orthorhombic La2AlInGeSi in No. 44 was studied in PBEsol, where its volume of the conventional unit cell (12 atoms) equals 284.9 Å³.

Within r2SCAN+rVV10, triclinic ReCO4N3H6 in No. 2 is found to have a volume of the conventional unit cell of 297.0 Å³, a number of formula units Z of 2 and a volume per atom of 9.900 Å³.

Within HSE06+D3, cubic Cd4TeSe3 in No. 215 is found to have a volume of the conventional unit cell (8 atoms) of 232.6 Å³.

Within BLYP+D3(BJ), trigonal magnesium cadmium zinc selenide (Mg2CdZnSe4) in No. 156 is found to have a volume of the conventional unit cell of 206.1 Å³ and a number of formula units Z of 1.

Within r2SCAN, monoclinic W-Ni-Pt compound WNiPt in No. 15 is found to have a volume of the conventional unit cell of 330.2 Å³ and a number of formula units Z of 8.

Cu7Pd2 in P-31m was studied in EAM (force field), where its volume of the conventional unit cell (9 atoms) equals 113.8 Å³ and its volume per atom equals 12.65 Å³.

Within MACE-MPA-0+D3(BJ) (machine-learned potential), trigonal tin zirconium selenide (Sn3ZrSe8) in No. 164 is found to have a volume of the conventional unit cell of 305.8 Å³ and a number of formula units Z of 1.

Within r2SCAN, ferroelectric sodium nitrite is found to have a volume of the conventional unit cell (Z = 2) of 102.4 Å³.

hexagonal yttrium orthoaluminate was studied in r2SCAN+D3, where its volume of the conventional unit cell equals 116.6 Å³ and its number of atoms in the cell equals 10.

Within rev-vdW-DF2, monoclinic Ni2P2As3F3 in No. 8 is found to have a volume of the conventional unit cell (Z = 2) of 389.1 Å³ and a volume per atom of 19.45 Å³.

ScHfIrPtSb2 in Pmm2 was studied in r2SCAN+rVV10, where its volume of the conventional unit cell equals 877.0 Å³, its number of formula units Z equals 7 and its volume per atom equals 20.88 Å³.

Within r2SCAN, hexagonal magnesium ruthenium silicide (Mg2RuSi) in No. 194 is found to have a volume of the conventional unit cell (Z = 2) of 134.7 Å³.

Within r2SCAN, monoclinic Yb-Ga compound YbGa4 in No. 12 is found to have a volume of the conventional unit cell (Z = 2) of 193.4 Å³.

monoclinic SnSi4C in No. 8 was studied in PBEsol, where its volume of the conventional unit cell equals 223.5 Å³ and its number of formula units Z equals 2.

Within PET-OMAD-S+D3(BJ) (machine-learned potential), Cd2SSe in P3m1 is found to have a volume of the conventional unit cell of 409.6 Å³ and a number of formula units Z of 4.

triclinic KHP2O6 in No. 1 was studied in r2SCAN, where its volume of the conventional unit cell (Z = 1) equals 139.0 Å³.